We ran MACE-MPA-0 (machine-learned potential) on InGaAl2Sb4 (Cm) and found that its cell volume V is 500.8 Å³ and its number of formula units Z is 2.
We ran r²SCAN on Cu6SnO3 (R-3) and found that its conventional cell volume (hexagonal axes) is 702.0 Å³ and its number of atoms in the cell is 60.
When Rh2AlInO8 (P-1) is calculated with r²SCAN, the conventional cell volume (12 atoms) is 127.9 Å³.
We ran SevenNet-l3i5+D3(BJ) (machine-learned potential) on CuAsO4 (I4_1md) and found that its unit cell volume (Z = 4) is 231.9 Å³.